Computed values

With DFT-r2SCAN, we obtain for EuPd₂Cd₂ (#139) a density of 8.88 g/cm³, an energy above competing phases of 52 meV/atom, a cohesive energy of 3.03 eV/atom and a states at Fermi level of 0.51 per eV per atom.
Calculations on RbSnBrF₂ (#11) with r2SCAN+rVV10 yield a density of 4.11 g/cm³, an energy above competing phases of 40 meV/atom and a cohesive energy of 3.74 eV/atom.
With DFT-PBE, we obtain for BaMgAg (#62) a density of 4.77 g/cm³, an energy above competing phases of -13 meV/atom, a cohesive energy of 2.20 eV/atom and a states at Fermi level of 0.82 per eV per atom.
Calculations on Zn3Se3·8H2O (Imm2) with r2SCAN+rVV10 yield a density of 2.70 g/cm³, an energy above competing phases of 27 meV/atom and a cohesive energy of 3.44 eV/atom.
Calculations on WMn₄B₅ (#88) with DFT-r2SCAN yield a density of 8.48 g/cm³, an energy above competing phases of 52 meV/atom, a cohesive energy of 5.59 eV/atom and a states at Fermi level of 0.36 per eV per atom.
With BEEF-vdW, we obtain for NaBaSb (#189) a density of 4.30 g/cm³.
Calculations on Li₂AgSb (#225) with DFT-HSE06 yield a density of 5.75 g/cm³ and an energy above competing phases of 60 meV/atom.
With DFT-PBE, we obtain for L12-ordered CoNi₃ a density of 8.95 g/cm³, an energy above competing phases of 22 meV/atom, a cohesive energy of 4.81 eV/atom and a states at Fermi level of 1.63 per eV per atom.
With r2SCAN+rVV10, we obtain for LiTlTe (#194) a density of 6.49 g/cm³ and a cohesive energy of 2.85 eV/atom.
With r2SCAN+U, we obtain for orthoferrite EuFeO₃ (#62) a density of 7.31 g/cm³. Experimentally, it has a density of 7.333 g/cm³ (perovskite, from unit-cell volume).
With DFT-PBE, we obtain for Rh₆Ge₄Bi (#187) a density of 10.58 g/cm³, an energy above competing phases of 14 meV/atom, a cohesive energy of 5.15 eV/atom and a states at Fermi level of 0.48 per eV per atom.
Calculations on GdCoO₂ (#166) with DFT-PBE yield a density of 6.29 g/cm³, an energy above competing phases of 258 meV/atom and a cohesive energy of 5.87 eV/atom.
With DFT-r2SCAN, we obtain for Al₂S₃ (aluminum sulfide) (#9) a density of 2.28 g/cm³ and a cohesive energy of 4.45 eV/atom. In the lab, Al2S3 (P61) shows a cohesive energy of 4.59 eV per atom (heats of formation). In the lab, Al2S3 (wurtzite) shows a density of 2550 kg/m³, or 2.55 g/cm³.
Calculations on TiMo2Al (Fm-3m) with DFT-r2SCAN yield a density of 7.19 g/cm³, an energy above competing phases of 336 meV/atom, a cohesive energy of 4.86 eV/atom and a states at Fermi level of 1.43 per eV per atom.
Calculations on LiMnF₄ (#1) with r2SCAN+U yield a density of 2.58 g/cm³ and an energy above competing phases of 114 meV/atom.
Calculations on CoSnO₃ (cobalt metastannate) (#161) with r2SCAN+U yield a density of 6.64 g/cm³ and an energy above competing phases of 11 meV/atom.
With DFT-r2SCAN, we obtain for YMn2H6 (F-43m) a density of 4.63 g/cm³, an energy above competing phases of -38 meV/atom and a cohesive energy of 3.11 eV/atom.
With DFT-r2SCAN, we obtain for Co₂Ga₂Se₂S₃ (#5) a density of 4.44 g/cm³, an energy above competing phases of 31 meV/atom and a cohesive energy of 3.84 eV/atom.
With DFT-r2SCAN, we obtain for NaBiF₆ (sodium hexafluorobismuthate) (#148) a density of 4.59 g/cm³, an energy above competing phases of -79 meV/atom and a cohesive energy of 3.42 eV/atom.
Calculations on SbOBr (antimony oxybromide) (#11) with r2SCAN+D4 yield a density of 4.84 g/cm³ and an energy above competing phases of 22 meV/atom.
Calculations on Ca₂BeAs₂ (#187) with r2SCAN+rVV10 yield a density of 3.59 g/cm³, an energy above competing phases of 193 meV/atom, a cohesive energy of 3.83 eV/atom and a states at Fermi level of 0.31 per eV per atom.
Calculations on ScTiMo₂C₄ (#58) with DFT-r2SCAN yield a density of 6.55 g/cm³, an energy above competing phases of 6 meV/atom, a cohesive energy of 6.84 eV/atom and a states at Fermi level of 0.50 per eV per atom.
With DFT-r2SCAN, we obtain for CaMoO₃ (#74) a density of 5.11 g/cm³, an energy above competing phases of 56 meV/atom, a cohesive energy of 5.84 eV/atom and a states at Fermi level of 0.33 per eV per atom. As measured, CaMoO3 (perovskite type, Pnma) has a density of 5.171 g/cm³ (X-ray cell volume).
Calculations on TlFeO₂ (#46) with r2SCAN+U yield a density of 7.47 g/cm³.